Formula & Space group & Case & Functional & Remark & Result \\
\hline
MnSi2 & P4/mmm & (001) surface, ending in Si over Mn & DFT (r2SCAN) & - & surface formation energy 2.05 J/m² \\
FeOSe & P2$_{1}$/c & - & DFT (r2SCAN) & may be too low, without LO-TO splitting & frequency of the highest phonon mode 414 cm^-1 \\
cubic ZnAlCr$_{4}$S$_{8}$ & F$\bar{4}$3m & - & DFT (r2SCAN) & - & ε′(633 nm) 8.9; dielectric loss factor ε″ at 633 nm wavelength 2.0 \\
Hf4Ir2In5 & P2/m & - & DFT (r2SCAN) & - & Hf 5d orbital occupancy per atom 3.0; occupied Hf 5d band center relative to the Fermi level -2.78 eV; Ir 5d orbital occupancy per atom 7.9; occupied Ir 5d band center relative to the Fermi level -3.60 eV; In 5s orbital occupancy per atom 1.1; occupied In 5s band center relative to the Fermi level -6.06 eV \\
Pd8In2Bi & P4/mmm & - & DFT (r2SCAN) & - & formation energy -0.43 eV per atom \\
GaRh$_{4}$Si$_{3}$ & R3 & - & DFT (r2SCAN) & - & distance between the nearest rhodium and silicon atoms 2.44 Å; distance between the nearest rhodium and gallium atoms 2.52 Å \\
amorphous In72Mg28 oxide & - & - & r2SCAN+rVV10 & a learned potential made the glass & mass density (ρ) 6.060 g/cm³; modulus of elasticity in tension 112 GPa; average cation coordination number 5.36; mean bond length 2.125 Å; formation energy per atom -2.03 eV per atom \\
HfO$_{2}$ & - & interstitial bromine diffusion, polar orthorhombic, 1+ charge state & DFT (r2SCAN) & this method missed its lab check & ΔE$_{m}$ ([1 0 0] direction) 1.14 eV \\
AlGa$_{7}$P$_{8}$ & F$\bar{4}$3m & - & DFT (r2SCAN) & - & highest linear electro-optical (Pockels) coefficient 1.54 pm/V; (n³r)_max 42.4 pm/V; largest n³r divided by the dielectric constant along the field 3.80 pm/V; optical refractive index 3.018 \\
Zn$_{16}$NiY$_{2}$ & R3m & - & DFT (r2SCAN) & - & closest Zn–Zn contact distance 2.51 Å; distance between the nearest nickel and zinc atoms 2.52 Å; distance between the nearest yttrium and nickel atoms 3.02 Å; distance between the nearest yttrium and zinc atoms 3.11 Å \\
film of hexagonal V$_{2}$AlC(0001) on cubic BaO(100) & - & - & r2SCAN+rVV10 & this method failed a lab check: work of separation & work per unit area to separate the interface into two free surfaces 1.09 J/m² \\
Ir$_{2}$NbTiLa & I$\bar{4}$m2 & - & DFT (r2SCAN) & metallic, and in good metals electrons carry most of the heat & B/G 3.25; P-wave velocity V$_{P}$ 4.48 km/s; sound velocity v$_{T}$ (shear mode) 2.09 km/s; average sound velocity 2.35 km/s; Debye characteristic temperature 255 K; minimum phonon thermal conductivity 0.64 W/(m K) \\